According to r²SCAN+rVV10, Tl₃Fe₂Se₄ (No. 12) has a unit-cell volume (18 atoms) of 483.8 Å³ and a volume per atom of 26.88 Å³.
According to r2SCAN meta-GGA, LiCa₂IrO₆ (No. 14) has a volume of the unit cell (Z = 2) of 227.6 Å³ and a volume per atom of 11.38 Å³.
At the r²SCAN+U level, Li5Fe3O8 (C2) shows a conventional cell volume (Z = 2) of 278.4 Å³.
At the r²SCAN+U level, Ba₂Co(OH)₆ (No. 14) shows a volume of the conventional unit cell of 319.5 Å³ and a number of formula units Z of 2.
At the revTPSS level, antifluorite potassium telluride shows a cell volume V of 560.0 Å³, a number of formula units Z of 4 and a volume per atom of 46.67 Å³.
According to r2SCAN meta-GGA, B4P3N (P-43m) has a volume of the conventional unit cell (Z = 1) of 81.10 Å³ and a volume per atom of 10.14 Å³.
At the PET-MAD-S 1.6 (machine-learned potential) level, BaNi2PAs (I4mm) shows a unit cell volume (Z = 2) of 192.0 Å³.
According to GFN1-xTB (tight binding), Pt7Te (Fm-3m) has a cell volume (32 atoms) of 554.5 Å³ and a volume per atom of 17.33 Å³.
At the DFT (PBEsol) level, Cs₃GaF₆ (No. 148) shows a volume of the unit cell (hexagonal axes) of 611.9 Å³, a number of atoms in the cell of 30 and a volume per atom of 20.40 Å³.
At the r2SCAN meta-GGA level, vanadium trioxide (V₂O₃) (No. 12) shows a cell volume of 190.1 Å³ and a number of formula units Z of 4.
According to DFT (PBEsol), cubic YSn₃ has a unit cell volume (4 atoms) of 100.2 Å³ and a volume per atom of 25.04 Å³.
At the r2SCAN meta-GGA level, LaBi₇Sc₈O₂₄ (No. 146) shows a conventional cell volume (hexagonal axes, Z = 3) of 1648 Å³.
At the DFT-LDA level, InGaSeTe (No. 46) shows a volume of the unit cell of 415.3 Å³ and a number of formula units Z of 4.
According to DFT (PBEsol), KTlS₃ (No. 36) has a unit cell volume (20 atoms) of 508.3 Å³ and a volume per atom of 25.42 Å³.
According to DFT (PBE), AgCu₃O₂ (No. 166) has a unit-cell volume (hexagonal axes) of 266.0 Å³ and a number of formula units Z of 3.
At the WC level, MnGa (No. 221) shows a cell volume V of 25.05 Å³ and a number of formula units Z of 1.
At the DFT-LDA level, HfPt₅Al (No. 123) shows a unit-cell volume (Z = 1) of 109.5 Å³ and a volume per atom of 15.65 Å³.
According to r2SCAN meta-GGA, LiTl₂PdF₆ (No. 139) has a cell volume V of 288.0 Å³ and a number of atoms in the cell of 20.
At the r2SCAN meta-GGA level, GaAlNAs (No. 156) shows a cell volume of 66.13 Å³ and a number of atoms in the cell of 4.
According to DFT (PBEsol), Rb3NiH6 (Fm-3m) has a unit cell volume (Z = 4) of 626.9 Å³.
At the r2SCAN meta-GGA level, magnesium tungsten oxide (MgWO₄) (No. 14) shows a cell volume V of 645.6 Å³, a number of formula units Z of 4 and a volume per atom of 26.90 Å³.
According to MACE-MPA-0 (machine-learned potential), Ca₂NiAu₃Ga₄ (No. 115) has a unit-cell volume (Z = 1) of 200.7 Å³.
According to DFT (PBEsol), TiRuNi₂Si₈ (No. 10) has a unit cell volume (Z = 1) of 169.5 Å³ and a volume per atom of 14.12 Å³.
According to DFT (PBE), vacancy-ordered double perovskite cesium hexaiodotellurate has a conventional cell volume (36 atoms) of 1768 Å³.